DFT-r2SCAN run on tetragonal La2FeIr3As4 (No. 115) finished: maximum spin moment within an atomic sphere = 2.84 μB
r2SCAN+rVV10 run on In2TeSe (P-6m2) finished: rigidity modulus = 14.5 GPa, E = 36.4 GPa, negative ratio of transverse to axial strain = 0.26, calculated density = 5.58 g/cc, K = 23.2 GPa, Ranganathan–Ostoja-Starzewski anisotropy index = 0.94
r2SCAN+U run on monoclinic TiIrF5 (No. 8) finished: calculated energy gap = 0.6 eV
DFT (LDA) run on tetragonal Mg3CdTe4 (No. 115) (remark: without LO-TO splitting) finished: ω_max(Γ) = 295 cm-1
DFT-r2SCAN run on Sr4NiRh2C5 (C2/m) finished: ρλ along the worst axis = 250 ×10⁻¹⁶ Ω m²
r2SCAN+rVV10 run on Pb(111) deposited on Bi2Te3(0001) finished: minimum distance across the interface d_min = 3.37 Å, interfacial dipole = -0.394 eV
r2SCAN shifted to the HSE06 gap run on Tb2O2S (P-3m1) (remark: 4f levels left out) finished: photon energy hν at the 1 per micron onset of direct absorption = 4.78 eV, calculated offset of the absorption onset above the band gap = 0.72 eV, photon energy hν at the 10 per micron onset of direct absorption = 5.44 eV, optical absorption coefficient for vertical transitions at a wavelength of 589 nm = 0.00 per μm, photovoltaic efficiency limit of a 0.5 μm film from direct optical transitions = 0.0 %
r2SCAN+U run on monoclinic CeAsO3 (No. 11) finished: elastic stiffness C11 = 205 GPa, elastic stiffness C12 = 61.9 GPa, elastic stiffness C13 = 74.6 GPa, elastic stiffness C22 = 184 GPa, elastic stiffness C23 = 61.3 GPa, elastic stiffness C33 = 196 GPa
DFT-HSE06 run on (010)-oriented orthorhombic Cd4Te3Se surface (No. 25), CdTe-terminated, with CdTe and CdSe beneath, from the bulk band edges finished: surface IP = 5.7 eV
DFT-r2SCAN run on orthorhombic MnB4 (manganese tetraboride) (No. 71), Mn(2p) photoemission peak, reference: ferromagnetic MnP, in space group 62 finished: electron binding energy with the Fermi level taken as zero = 639.25 eV, chemical shift of the core level = 0.55 eV, initial-state term of the binding energy shift ΔEB = 0.26 eV, BE shift due to core-hole screening = 0.28 eV
r2SCAN+rVV10 run on CrB-structured TaB(111) covered by Zn(0001) finished: ideal work of separation = 2.54 J/m², W_adh (upper limit 2 × metal surface energy) = 1.15 J/m², Young–Dupré contact angle = 0 °, vertical distance across the interface = 1.93 Å
DFT-r2SCAN run on tetragonal CoPdCu (No. 129) finished: ρλ along the worst axis = 11.7 ×10⁻¹⁶ Ω m², spin polarization of the current = 59 %
DFT-r2SCAN run on tetragonal DyCuAs2 (No. 129) finished: unscreened plasma energy of the conduction electrons = 5.35 eV, lowest bare plasma energy over all polarisations = 1.26 eV, lowest plasmon energy = 17.23 eV, solar absorptance αs (opaque) = 46 %, visible light transmittance of a 10 nm film = 38 %, width of the hyperbolic frequency range = 0.96 eV
r2SCAN + spin-orbit coupling run on monoclinic Y4C7 (No. 14), holes (remark: The undoped crystal's own electrons and holes change the coefficient by 10 μV/K or more up to 10¹⁹ per cm³ at 300 K, up to 10²⁰ at 600 K and up to 10²⁰ at 900 K, and the second set's often at heavier doping and lower temperature too. Those values, of which some even have their sign reversed, hang on the gap, and on giving electrons and holes the same relaxation time. r2SCAN usually makes a gap too narrow. HSE06 gives these bands a gap of 0.33 eV) finished: largest ratio of power factor to scattering time at 300 K = 5.4 ×10¹⁰ W/(m K² s), largest ratio of power factor to scattering time at 600 K = 17 ×10¹⁰ W/(m K² s), largest ratio of power factor to scattering time at 900 K = 29 ×10¹⁰ W/(m K² s)
rVV10 run on monoclinic CaPb2Br6 (No. 12) finished: compression modulus = 21 GPa
Boltzmann equation in r2SCAN run on monoclinic Li4Ti3Sn2O12 (No. 15), temperature: 300 finished: κl,avg (300 K, phonon BTE, r2SCAN) = 2.57 W m⁻¹ K⁻¹, lattice thermal conductivity along the least conductive direction at 300 K (r2SCAN) = 2.15 W m⁻¹ K⁻¹, r2SCAN Boltzmann-transport lattice thermal conductivity anisotropy (highest/lowest direction) at 300 K = 1.39, r2SCAN Boltzmann-equation mean phonon linewidth relative to frequency at 300 K = 5.44 %, fractional contribution of intermode tunnelling to κph at T = 300 K from the phonon Boltzmann equation in r2SCAN = 30.65 %
DFT-PBEsol run on Li3NbS3Te (R3m), -2% biaxial strain in the (0001) plane finished: lowest zone-centre optic mode frequency (negative when imaginary) = 55.74 cm-1, relative permittivity εr (electronic contribution, averaged over directions) = 3.677, direction-averaged n(0) = 1.918, birefringence Δn (ne − no) = 0.114
EAM (force field) run on monoclinic Mg3Pd6Ag2Au (No. 12), (001) plane strained biaxially by +1.6%, remaining dimensions unchanged (remark: doubtful: it relaxed to a cell whose proportions differ from the given one's by over 8%; without LO-TO splitting) finished: ω_max(Γ) = 319 cm-1
DFT-r2SCAN run on tetragonal MgZr5 (No. 123) finished: mean Bader basin volume V_Bader of Zr = 25.6 Å^3
DFT-r2SCAN run on orthorhombic Ca2In (No. 62), under biaxial strain of -1% in the (001) plane finished: maximum first-shell Ca–neighbour separation r_max = 3.973 Å, εzz (z normal to the (001) plane) = 0.555 %
rev-vdW-DF2 run on orthorhombic SnO (stannous oxide) (No. 29), +3% [100] uniaxial strain, lateral dimensions fixed finished: electron effective mass = 0.58 m_0
DFT-r2SCAN run on Ti3Nb3GeSi2 (P-62m) finished: unscreened plasma energy of the conduction electrons = 2.15 eV, lowest bare plasma energy over all polarisations = 1.93 eV, lowest plasmon energy = 19.10 eV, LSPR quality factor −ε′/ε″ (λ = 633 nm) = 0.12, solar absorptance αs (opaque) = 43 %, visible light transmittance of a 10 nm film = 20 %
DFT-r2SCAN run on orthorhombic MnPd4Ag (No. 47) finished: ΔEf = -0.2 eV atom⁻¹
DFT-r2SCAN run on orthorhombic ZrGaGe (No. 63) (remark: metallic, and in good metals electrons carry most of the heat) finished: bulk modulus divided by modulus of rigidity = 1.51, longitudinal acoustic velocity = 5.45 km s⁻¹, transverse wave speed cT = 3.23 km s⁻¹, Debye-averaged speed of sound = 3.58 km s⁻¹, Debye temperature (ΘD) = 405 K, minimum lattice thermal conductivity = 0.96 W m⁻¹ K⁻¹
r2SCAN+rVV10 run on V-terminated 211 MAX-structured V2AlC(0001) covered by AgMg(110) finished: ideal work of separation = 3.09 J/m², W_adh (upper limit 2 × metal surface energy) = 2.18 J/m², Young–Dupré contact angle = 0 °, vertical distance across the interface = 2.37 Å
DFT-r2SCAN run on monoclinic RbIF4 (No. 15) finished: ΔEf = -2.0 eV atom⁻¹
r2SCAN+rVV10 run on triclinic C22H24Cl2N2O4 (No. 2) finished: number of 2p electrons per carbon atom in filled states = 2.7, occupied C 2p band centre relative to the VBM = -5.67 eV, number of 1s electrons per hydrogen atom in filled states = 0.6, occupied H 1s band centre relative to the VBM = -5.98 eV, number of 2p electrons per oxygen atom in filled states = 4.6, occupied O 2p band centre relative to the VBM = -3.66 eV
r2SCAN+rVV10 run on orthorhombic U(BH4)4 (No. 63) finished: in-plane effective electron mass m*e,∥ = 4.0 m_0, DOS effective mass md* of the conduction band = 3.8 m_0, effective density of states at the conduction band edge at 300 K = 1.8e+20 cm^-3, CB1–CB2 separation within the CBM spin channel = 0.00 eV, energy separation to the opposite-spin conduction band minimum = 0.99 eV, mh* = 29 m_0
r2SCAN+rVV10 run on tetragonal AgCuIn2Se4 (No. 82), temperature: 300 K finished: phononic part of the thermal conductivity for heat flow along the crystallographic a axis = 1.8 W m⁻¹ K⁻¹, b-direction phonon thermal conductivity kph = 1.8 W m⁻¹ K⁻¹, lattice thermal conductivity along [001] = 1.5 W m⁻¹ K⁻¹
DFT-r2SCAN run on S in place of Si at the interface of SiO2 on Si(001), graded model, 0.42×10¹⁴ per cm² (remark: another sort of site lies lower; an idealized interface; this method failed its lab check) finished: dopant segregation energy (interface minus Si bulk) = -0.44 eV, ΔV_dopant (electron energy, SiO2 − Si) = 0.00 eV
DFT-r2SCAN run on hexagonal ScAuGe (No. 186) finished: 3d-projected local density of states at the Fermi level per eV per scandium atom = 0.33, 5d-projected local density of states at the Fermi level per eV per gold atom = 0.027, 4s-projected local density of states at the Fermi level per eV per germanium atom = 0.003, 4p-projected local density of states at the Fermi level per eV per germanium atom = 0.036
r2SCAN with HSE06 band edges run on chalcopyrite BeGeN2, Dy on Ge's site, in equilibrium with the phases into which the crystal would decompose (remark: further charges may be stable) finished: ΔHf (EF = E_VBM + Eg/2) = 3.64 eV